Simulation summary

r²SCAN+rVV10 gives Ca₂SrTe₃ in Immm, #71 (at 300 K) a lattice contribution to the thermal conductivity of 7.1 W m-1 K-1, an isotopically pure lattice thermal conductivity of 7.2 W m-1 K-1, a lattice thermal conductivity at a crystallite size of 100 nm of 4.1 W m-1 K-1, a phononic thermal diffusivity of 5.9 mm²/s, an isochoric heat capacity per unit volume of 1.19 MJ/(m³ K) and a heat-capacity-weighted anharmonic linewidth (% of frequency) of 1.3.

DFT (r2SCAN) predicts that TaSm₃O₇ in C222₁, #20 (at 300 K) has a κph ∥ a of 2.3 W m-1 K-1, a b-axis lattice thermal conductivity of 2.7 W m-1 K-1 and a lattice thermal conductivity along [001] of 4.3 W m-1 K-1.

r²SCAN+rVV10 predicts that FrCmCl₄ in P1̄, #2 (at 300 K) has a κph ∥ a of 0.50 W m-1 K-1, a b-axis lattice thermal conductivity of 0.68 W m-1 K-1 and a lattice thermal conductivity along [001] of 0.56 W m-1 K-1.

DFT (r2SCAN) predicts that MgZn4S5 in P3m1 (at 600 K) has a κph ∥ a of 9.8 W m-1 K-1, a b-axis lattice thermal conductivity of 9.8 W m-1 K-1 and a lattice thermal conductivity along [001] of 5.9 W m-1 K-1.

r²SCAN+rVV10 gives In₂ZnSeS₃ in P1, #1 (at 300 K) a κph ∥ a of 6.0 W m-1 K-1, a b-axis lattice thermal conductivity of 6.0 W m-1 K-1 and a lattice thermal conductivity along [001] of 7.1 W m-1 K-1.

r²SCAN+rVV10 predicts that AlIn₇P₈ in F4̄3m, #216 (at 600 K) has a lattice contribution to the thermal conductivity of 14 W m-1 K-1, an isotopically pure lattice thermal conductivity of 14 W m-1 K-1, a lattice thermal conductivity at a crystallite size of 100 nm of 5.4 W m-1 K-1, a phononic thermal diffusivity of 8.8 mm²/s, an isochoric heat capacity per unit volume of 1.62 MJ/(m³ K) and a heat-capacity-weighted anharmonic linewidth (% of frequency) of 1.1.

r²SCAN+rVV10 gives GaCuTe₂ in R3m, #160 (at 300 K) (remark: metallic, and in good metals electrons carry most of the heat; the lattice part leaves out scattering by electrons, so may be too high) a κph ∥ a of 10 W m-1 K-1, a b-axis lattice thermal conductivity of 10 W m-1 K-1 and a lattice thermal conductivity along [001] of 8.6 W m-1 K-1. Measurements on GaCuTe2 (chalcopyrite, I-42d) find a thermal conductivity of 0.064 W/(cm K), or 6.4 W/(m K).

DFT (r2SCAN) gives In₂CuAgS₄ in I4̄2m, #121 (at 300 K) a κph ∥ a of 2.9 W m-1 K-1, a b-axis lattice thermal conductivity of 2.9 W m-1 K-1 and a lattice thermal conductivity along [001] of 2.4 W m-1 K-1.

r²SCAN+U gives Ti₃O₅ in C2/m, #12 (at 300 K) a κph ∥ a of 7.4 W m-1 K-1, a b-axis lattice thermal conductivity of 13 W m-1 K-1 and a lattice thermal conductivity along [001] of 6.5 W m-1 K-1.

DFT (r2SCAN) gives Ca₄SiP₄ in P4₂/nmc, #137 (at 600 K) a κph ∥ a of 2.6 W m-1 K-1, a b-axis lattice thermal conductivity of 2.6 W m-1 K-1 and a lattice thermal conductivity along [001] of 2.0 W m-1 K-1.

r²SCAN+rVV10 predicts that alpha-ZnCl₂ (at 300 K) has a κph ∥ a of 0.95 W m-1 K-1, a b-axis lattice thermal conductivity of 0.95 W m-1 K-1 and a lattice thermal conductivity along [001] of 1.6 W m-1 K-1.

r²SCAN+rVV10 predicts that In₂SrAs₂ in P6₃/mmc, #194 (at 600 K) has a lattice contribution to the thermal conductivity of 2.6 W m-1 K-1, an isotopically pure lattice thermal conductivity of 2.6 W m-1 K-1, a lattice thermal conductivity at a crystallite size of 100 nm of 1.9 W m-1 K-1, a phononic thermal diffusivity of 1.8 mm²/s, an isochoric heat capacity per unit volume of 1.46 MJ/(m³ K) and a heat-capacity-weighted anharmonic linewidth (% of frequency) of 2.1.

DFT (r2SCAN) gives GaInLa₂O₆ in P2₁/c, #14 (at 600 K) a lattice contribution to the thermal conductivity of 2.4 W m-1 K-1, an isotopically pure lattice thermal conductivity of 2.4 W m-1 K-1, a lattice thermal conductivity at a crystallite size of 100 nm of 2.0 W m-1 K-1, a phononic thermal diffusivity of 0.79 mm²/s, an isochoric heat capacity per unit volume of 3.03 MJ/(m³ K) and a heat-capacity-weighted anharmonic linewidth (% of frequency) of 7.0.

DFT (r2SCAN) predicts that calcite-type InBO₃ in R3̄c, #167 (at 300 K) has a lattice contribution to the thermal conductivity of 17 W m-1 K-1, an isotopically pure lattice thermal conductivity of 17 W m-1 K-1, a lattice thermal conductivity at a crystallite size of 100 nm of 9.7 W m-1 K-1, a phononic thermal diffusivity of 6.7 mm²/s, an isochoric heat capacity per unit volume of 2.51 MJ/(m³ K) and a heat-capacity-weighted anharmonic linewidth (% of frequency) of 1.1.

DFT (r2SCAN) predicts that InSbO4 in Cmmm (at 300 K) has a lattice contribution to the thermal conductivity of 33 W m-1 K-1, an isotopically pure lattice thermal conductivity of 34 W m-1 K-1, a lattice thermal conductivity at a crystallite size of 100 nm of 18 W m-1 K-1, a phononic thermal diffusivity of 13 mm²/s, an isochoric heat capacity per unit volume of 2.51 MJ/(m³ K) and a heat-capacity-weighted anharmonic linewidth (% of frequency) of 0.93.

DFT (r2SCAN) gives CrAgTeO₆ in Cc, #9 (at 300 K) a κph ∥ a of 7.5 W m-1 K-1, a b-axis lattice thermal conductivity of 7.1 W m-1 K-1 and a lattice thermal conductivity along [001] of 3.1 W m-1 K-1.

DFT (r2SCAN) gives Ge₃Si in P4̄m2, #115 (at 300 K) a lattice contribution to the thermal conductivity of 55 W m-1 K-1, an isotopically pure lattice thermal conductivity of 64 W m-1 K-1, a lattice thermal conductivity at a crystallite size of 100 nm of 17 W m-1 K-1, a phononic thermal diffusivity of 33 mm²/s, an isochoric heat capacity per unit volume of 1.68 MJ/(m³ K) and a heat-capacity-weighted anharmonic linewidth (% of frequency) of 0.33.

r²SCAN+U predicts that MnOF in C2/m, #12 (at 600 K) has a lattice contribution to the thermal conductivity of 7.3 W m-1 K-1, an isotopically pure lattice thermal conductivity of 7.3 W m-1 K-1, a lattice thermal conductivity at a crystallite size of 100 nm of 6.0 W m-1 K-1, a phononic thermal diffusivity of 2.1 mm²/s, an isochoric heat capacity per unit volume of 3.47 MJ/(m³ K) and a heat-capacity-weighted anharmonic linewidth (% of frequency) of 4.1.

r²SCAN+rVV10 gives In₄HgP₄S in R3m, #160 (at 600 K) a lattice contribution to the thermal conductivity of 2.0 W m-1 K-1, an isotopically pure lattice thermal conductivity of 2.0 W m-1 K-1, a lattice thermal conductivity at a crystallite size of 100 nm of 1.7 W m-1 K-1, a phononic thermal diffusivity of 1.3 mm²/s, an isochoric heat capacity per unit volume of 1.58 MJ/(m³ K) and a heat-capacity-weighted anharmonic linewidth (% of frequency) of 4.6.

DFT (r2SCAN) gives Ba3Zn5In2O11 in F-43m (at 600 K) a lattice contribution to the thermal conductivity of 1.7 W m-1 K-1, an isotopically pure lattice thermal conductivity of 1.7 W m-1 K-1, a lattice thermal conductivity at a crystallite size of 100 nm of 1.4 W m-1 K-1, a phononic thermal diffusivity of 0.61 mm²/s, an isochoric heat capacity per unit volume of 2.78 MJ/(m³ K) and a heat-capacity-weighted anharmonic linewidth (% of frequency) of 6.3.

DFT (r2SCAN) gives CuGeO3 in P21/c (at 300 K) a κph ∥ a of 11 W m-1 K-1, a b-axis lattice thermal conductivity of 11 W m-1 K-1 and a lattice thermal conductivity along [001] of 14 W m-1 K-1.

DFT (r2SCAN) predicts that Ti₂Mg₃O₇ in Cmc2₁, #36 (at 300 K) has a κph ∥ a of 3.7 W m-1 K-1, a b-axis lattice thermal conductivity of 4.1 W m-1 K-1 and a lattice thermal conductivity along [001] of 3.7 W m-1 K-1.

DFT (r2SCAN) predicts that TiLa₂O₅ in Pnma, #62 (at 300 K) has a lattice contribution to the thermal conductivity of 2.8 W m-1 K-1, an isotopically pure lattice thermal conductivity of 2.8 W m-1 K-1, a lattice thermal conductivity at a crystallite size of 100 nm of 2.2 W m-1 K-1, a phononic thermal diffusivity of 1.3 mm²/s, an isochoric heat capacity per unit volume of 2.15 MJ/(m³ K) and a heat-capacity-weighted anharmonic linewidth (% of frequency) of 4.5.

r²SCAN+U predicts that NiGeB₂O₆ in R3̄, #148 (at 600 K) has a κph ∥ a of 11 W m-1 K-1, a b-axis lattice thermal conductivity of 11 W m-1 K-1 and a lattice thermal conductivity along [001] of 8.0 W m-1 K-1.

DFT (r2SCAN) gives GaCuKF₆ in P2₁/c, #14 (at 300 K) a lattice contribution to the thermal conductivity of 1.1 W m-1 K-1, an isotopically pure lattice thermal conductivity of 1.1 W m-1 K-1, a lattice thermal conductivity at a crystallite size of 100 nm of 1.1 W m-1 K-1, a phononic thermal diffusivity of 0.43 mm²/s, an isochoric heat capacity per unit volume of 2.64 MJ/(m³ K) and a heat-capacity-weighted anharmonic linewidth (% of frequency) of 6.9.

DFT (r2SCAN) predicts that Na₂KBN₂ in I4/mmm, #139 (at 300 K) has a κph ∥ a of 3.3 W m-1 K-1, a b-axis lattice thermal conductivity of 3.3 W m-1 K-1 and a lattice thermal conductivity along [001] of 2.3 W m-1 K-1.

r²SCAN+rVV10 predicts that SmSI in R3̄m, #166 (at 600 K) has a κph ∥ a of 1.4 W m-1 K-1, a b-axis lattice thermal conductivity of 1.4 W m-1 K-1 and a lattice thermal conductivity along [001] of 0.38 W m-1 K-1.

r²SCAN+rVV10 predicts that Ge₃AsP₂ in C2/m, #12 (at 300 K) has a κph ∥ a of 6.9 W m-1 K-1, a b-axis lattice thermal conductivity of 39 W m-1 K-1 and a lattice thermal conductivity along [001] of 9.7 W m-1 K-1.

r²SCAN+rVV10 predicts that Bi₂MgYbK₂ in P4̄m2, #115 (at 300 K) has a lattice contribution to the thermal conductivity of 1.6 W m-1 K-1, an isotopically pure lattice thermal conductivity of 1.6 W m-1 K-1, a lattice thermal conductivity at a crystallite size of 100 nm of 1.0 W m-1 K-1, a phononic thermal diffusivity of 1.4 mm²/s, an isochoric heat capacity per unit volume of 1.13 MJ/(m³ K) and a heat-capacity-weighted anharmonic linewidth (% of frequency) of 1.7.

DFT (r2SCAN) predicts that MnCN₂ in R3̄m, #166 (at 300 K) has a lattice contribution to the thermal conductivity of 9.4 W m-1 K-1, an isotopically pure lattice thermal conductivity of 9.4 W m-1 K-1, a lattice thermal conductivity at a crystallite size of 100 nm of 7.0 W m-1 K-1, a phononic thermal diffusivity of 3.8 mm²/s, an isochoric heat capacity per unit volume of 2.50 MJ/(m³ K) and a heat-capacity-weighted anharmonic linewidth (% of frequency) of 2.5.

r²SCAN+U gives CrMnO₃ in P1̄, #2 (at 300 K) a κph ∥ a of 24 W m-1 K-1, a b-axis lattice thermal conductivity of 24 W m-1 K-1 and a lattice thermal conductivity along [001] of 28 W m-1 K-1.

r²SCAN+rVV10 gives Ga2S3 in Cm (at 300 K) a κph ∥ a of 3.9 W m-1 K-1, a b-axis lattice thermal conductivity of 17 W m-1 K-1 and a lattice thermal conductivity along [001] of 4.9 W m-1 K-1.